At the DFT-r2SCAN level, orthorhombic ruthenium ditelluride (for T = 300 K) shows a third-order force as a percentage of the second-order force for classical thermal displacements of 12, a percent of heat-carrying phonon scattering due to four-phonon processes of 4 and a percentage contribution of tunneling to thermal conductivity of 0.00. At the r²SCAN+rVV10 level, orthorhombic BaYAgTe₂S (Cmcm) (for T = 600 K) shows a third-order force as a percentage of the second-order force for classical thermal displacements of 29, a percent of heat-carrying phonon scattering due to four-phonon processes of 15 and a percentage contribution of tunneling to thermal conductivity of 15. According to DFT-r2SCAN, diopside (CaMgSi2O6) (C2/c) (at 600 K) has a third-order force as a percentage of the second-order force for classical thermal displacements of 19, a percent of heat-carrying phonon scattering due to four-phonon processes of 15 and a percentage contribution of tunneling to thermal conductivity of 21. At the r²SCAN+rVV10 level, cubic intermetallic CePdBi (F4̄3m) (for T = 300 K) shows a third-order force as a percentage of the second-order force for classical thermal displacements of 17, a percent of heat-carrying phonon scattering due to four-phonon processes of 12 and a percentage contribution of tunneling to thermal conductivity of 1. According to r²SCAN+U, trigonal Ba₂NiFe₁₀Sn₂O₂₂ (P3̄m1) (for T = 300 K) has a third-order force as a percentage of the second-order force for classical thermal displacements of 16, a percent of heat-carrying phonon scattering due to four-phonon processes of 9 and a percentage contribution of tunneling to thermal conductivity of 13. At the r²SCAN+U level, monoclinic Ni(VO)₂(PO₄)₂ (P2₁/c) (for T = 300 K) shows a third-order force as a percentage of the second-order force for classical thermal displacements of 13, a percent of heat-carrying phonon scattering due to four-phonon processes of 12 and a percentage contribution of tunneling to thermal conductivity of 11. According to DFT-r2SCAN, tetragonal copper zinc oxide Cu₂ZnO₄ (I4₁/a) (for T = 300 K) has a third-order force as a percentage of the second-order force for classical thermal displacements of 16, a percent of heat-carrying phonon scattering due to four-phonon processes of 6 and a percentage contribution of tunneling to thermal conductivity of 4. According to DFT-r2SCAN, monoclinic lithium silver iridium oxide LiAg₃Ir₂O₆ (C2/m) (for T = 300 K) has a third-order force as a percentage of the second-order force for classical thermal displacements of 17, a percent of heat-carrying phonon scattering due to four-phonon processes of 14 and a percentage contribution of tunneling to thermal conductivity of 7. According to DFT-r2SCAN, Li3Sc(BO3)2 (P21/c) (at 300 K) has a third-order force as a percentage of the second-order force for classical thermal displacements of 14, a percent of heat-carrying phonon scattering due to four-phonon processes of 11 and a percentage contribution of tunneling to thermal conductivity of 10. According to r²SCAN+rVV10, tetragonal AgIn₃As₂S₂ (P4̄m2) (for T = 300 K) has a third-order force as a percentage of the second-order force for classical thermal displacements of 21, a percent of heat-carrying phonon scattering due to four-phonon processes of 35 and a percentage contribution of tunneling to thermal conductivity of 5. At the r²SCAN+U level, rhombohedral CaMn(BO₃)₂ (R3̄) (for T = 600 K) shows a third-order force as a percentage of the second-order force for classical thermal displacements of 19, a percent of heat-carrying phonon scattering due to four-phonon processes of 9 and a percentage contribution of tunneling to thermal conductivity of 8. According to r²SCAN+U, monoclinic Bi₂NiMnO₆ (bismuth nickel manganese oxide) (C2/c) (for T = 300 K) has a third-order force as a percentage of the second-order force for classical thermal displacements of 15, a percent of heat-carrying phonon scattering due to four-phonon processes of 14 and a percentage contribution of tunneling to thermal conductivity of 19.